According to r²SCAN, TbCoC (space group P4₂/mmc, No. 131) has a unit cell volume of 92.10 Å³ and a number of formula units Z of 2.
At the r2SCAN+U level, HgIn₂NpBr₆ (space group R3, No. 146) shows a cell volume V (hexagonal axes) of 1247 Å³, a number of atoms in the cell of 30 and a volume per atom of 41.57 Å³.
At the WC level, Tl3AgH4 (space group Imm2) shows a unit cell volume (16 atoms) of 263.5 Å³.
At the r2SCAN+U level, B-vanadium(V) oxide shows a unit-cell volume (28 atoms) of 285.6 Å³.
According to HSE, Sr2TiPbO6 (space group C2/m) has a volume of the unit cell of 262.5 Å³, a number of atoms in the cell of 20 and a volume per atom of 13.13 Å³.
At the PET-OMat-S (machine-learned potential) level, K₃AuC₄N₄ (space group R3c, No. 161) shows a unit cell volume (hexagonal axes, Z = 6) of 1501 Å³.
At the GGA-PBE level, La₃Ni₄ (space group R3̄m, No. 166) shows a volume of the unit cell (hexagonal axes) of 493.9 Å³ and a number of atoms in the cell of 21.
At the GGA-PBEsol level, Cu₂GeSb₂ (space group I4̄2d, No. 122) shows a volume of the conventional unit cell (Z = 4) of 453.2 Å³.
At the r2SCAN+rVV10 level, Eu(OH)₂Br (space group P2₁/m, No. 11) shows a unit cell volume (12 atoms) of 154.3 Å³.
At the SevenNet-l3i5 (machine-learned potential) level, DyAgAu₄ (space group I4̄m2, No. 119) shows a unit cell volume (12 atoms) of 243.2 Å³ and a volume per atom of 20.27 Å³.
According to SevenNet-0 (machine-learned potential), LaRuZn (space group P6̄2m, No. 189) has a cell volume (Z = 3) of 186.3 Å³ and a volume per atom of 20.70 Å³.
According to GGA-PBE, CsCl-type PdIn has a volume of the conventional unit cell of 36.15 Å³, a number of atoms in the cell of 2 and a volume per atom of 18.07 Å³.
At the PET-OMat-S (machine-learned potential) level, SrIn2Bi (space group Pmmn) shows a cell volume (8 atoms) of 265.1 Å³.
According to PET-OMat-S (machine-learned potential), ZrTaW2Si2 (space group Fmm2) has a cell volume V (Z = 4) of 382.5 Å³.
At the PET-OMat-S (machine-learned potential) level, SiGe (space group P-6m2) shows a unit-cell volume of 87.84 Å³, a number of formula units Z of 2 and a volume per atom of 21.96 Å³.
At the r²SCAN level, Sr2Zn3InAl4 (space group P-4m2) shows a volume of the conventional unit cell (Z = 1) of 215.5 Å³ and a volume per atom of 21.55 Å³.
At the MACE-MPA-0 (machine-learned potential) level, scandium oxysulfide (Sc₂O₂S) (space group Immm, No. 71) shows a unit-cell volume (10 atoms) of 159.7 Å³.
At the GGA-PBEsol level, W (space group Im-3m) shows a unit-cell volume of 31.35 Å³ and a number of atoms in the cell of 2.
According to r2SCAN, at 300 K with vibrations, rocksalt rubidium fluoride has a unit-cell volume of 184.6 Å³ and a number of formula units Z of 4.
According to r²SCAN, YWN₃ (space group Pnma, No. 62) has a unit cell volume of 296.8 Å³, a number of formula units Z of 4 and a volume per atom of 14.84 Å³.
At the r²SCAN level, Lu2Si2Se7 (space group C2/m) shows a cell volume (Z = 2) of 606.6 Å³.
At the r²SCAN level, WIr₂ (space group Pnma, No. 62) shows a conventional cell volume of 175.6 Å³ and a number of atoms in the cell of 12.
At the r²SCAN level, PdPt₂Ag (space group R3̄m, No. 166) shows a cell volume V (hexagonal axes) of 187.0 Å³, a number of formula units Z of 3 and a volume per atom of 15.58 Å³.
According to GGA-PBEsol, Y₃ScAl₂N₆ (space group Pmmm, No. 47) has a conventional cell volume of 146.6 Å³, a number of atoms in the cell of 12 and a volume per atom of 12.22 Å³.